DFT results

According to r2SCAN with spin–orbit coupling, conduction electrons in Ruddlesden-Popper Ba3Zr2S7 [I4/mmm] (remark: The undoped crystal's own electrons and holes change the coefficient by 10 μV/K or more up to 10¹⁸ per cm³ at 900 K, and the second set's often at heavier doping and lower temperature too. Those values hang on the gap, and on giving electrons and holes the same relaxation time. r2SCAN usually makes a gap too narrow. HSE06 gives these bands a gap of 1.24 eV) has a Seebeck coefficient at 600 K and a carrier concentration of 1e+18 cm⁻³ of -515 μV/K, a Seebeck coefficient at 600 K and a carrier concentration of 1e+19 cm⁻³ of -319 μV/K and a Seebeck coefficient at 600 K and a carrier concentration of 1e+20 cm⁻³ of -135 μV/K. At the DFT-PBEsol level, V8Ga4BC3 [R3m] (under biaxial strain of +1.6% in the (0001) plane) shows a mean atomic volume of 12.0 Å³/atom. According to DFT-r2SCAN, MnCo2Zn [Imm2] has a worst-axis ρ_0λ of 12.9 ×10⁻¹⁶ Ω m² and a transport spin polarization of 90 %. According to r2SCAN+rVV10 with HSE06 band edges, Ni(Sn) in Cu2HgSnTe2Se2 [C2] (at the defect's most favorable μ limit) has a defect formation energy of the +1 charge state for E_F at the valence band edge of 1.66 eV, a defect formation energy of the 0 charge state for E_F at the valence band edge of 0.79 eV and a defect formation energy of the -2 charge state for E_F at the valence band edge of 1.89 eV.